{"compound": "CuGa2AsS2", "space_group": "I-4m2", "system": "H_i center, under the most favorable growth conditions for the defect", "method": "r2SCAN with HSE06 band edges", "formation energy with Fermi level in mid gap [eV]": 1.63}
{"compound": "Sr(SCN)2", "space_group": "C2/c", "system": "Si on N's site, in equilibrium with the phases into which the crystal would decompose", "method": "r2SCAN with HSE06 band edges", "formation energy with Fermi level in mid gap [eV]": 7.15}
{"compound": "Cd2GeSiP4", "space_group": "I-4", "system": "Va_Cd center, 2c site at fractional coordinates (0, 0.5, 0.25), growth optimized for forming this defect", "method": "r2SCAN with HSE06 band edges", "remark": "further charges may be stable", "formation energy with Fermi level in mid gap [eV]": 1.42}
{"compound": "Pd3P2S8", "space_group": "P-3m1", "system": "N_S center, Wyckoff position 6i (0.18, 0.82, 0.19), at the chemical potential limit that most favours the defect", "method": "r2SCAN+rVV10 with HSE06 band edges", "formation energy with Fermi level in mid gap [eV]": 2.90}
{"compound": "Sr2AlGeP", "space_group": "P2_1/m", "system": "Ge_P center, under the most favorable growth conditions for the defect", "method": "r2SCAN+rVV10 with HSE06 band edges", "formation energy with Fermi level in mid gap [eV]": 0.89}
{"compound": "CaAl4O7", "space_group": "C2/c", "system": "Mg_Al center, 8f position, fractional coordinates 0.12, 0.44, 0.74, synthesis conditions most favouring the defect", "method": "r2SCAN with HSE06 band edges", "remark": "further charges may be stable", "formation energy with Fermi level in mid gap [eV]": 0.66}
{"compound": "La4N2Se3", "space_group": "C2/c", "system": "interstitial Se, in the growth that favours it most", "method": "r2SCAN+rVV10 with HSE06 band edges", "formation energy with Fermi level in mid gap [eV]": 3.33}
{"compound": "AgInS2", "space_group": "R-3m", "system": "Ag_i center, under the most favorable growth conditions for the defect", "method": "r2SCAN with HSE06 band edges", "formation energy with Fermi level in mid gap [eV]": 0.32}